| Formula | Space group | System | Method | Remark | Absolute Seebeck coefficient S(T = 300 K) at doping level N = 1e+18 cm⁻³ [uV/K] | Absolute Seebeck coefficient S(T = 300 K) at doping level N = 1e+19 cm⁻³ [uV/K] | Absolute Seebeck coefficient S(T = 300 K) at doping level N = 1e+20 cm⁻³ [uV/K] | Absolute Seebeck coefficient S(T = 300 K) at doping level N = 1e+21 cm⁻³ [uV/K] |
|---|---|---|---|---|---|---|---|---|
| NaC3H2O3N3·H2O | #2 | electrons as charge carriers | HSE06 with spin–orbit coupling | The electrons are so heavy that they may hop rather than move in bands, which the calculation assumes | -687 | -489 | -290 | -88 |